First-principles data

* Li2YIn (space group Fm-3m, #225): r²SCAN volume 20.0 Å^3/atom
* AgHgSBr (space group Pmma): r²SCAN+D4 minimum splitting between the top two valence bands near the VBM 0.00 eV, smallest principal effective mass of holes 1.00 m0, hole effective mass in the heaviest direction 2.56 m0, energy separation to the next band at the valence band maximum 0.28 eV
* PdPt2Te4 (space group R-3m, #166): r²SCAN+rVV10 volume 23.5 Å^3/atom
* Na5Sn (space group F-43m, #216): r²SCAN flat-surface absorptance averaged over the solar spectrum 36 %, −Re(ε)/Im(ε) at a wavelength of 555 nm 0.61, power reflection coefficient at 555 nm 58 %, T_vis (daylight, 10 nm thick film) 35 %, reflectivity difference ΔR between polarisations at λ = 555 nm 0 points, second-largest principal plasma energy ħω_p as a fraction of the largest 1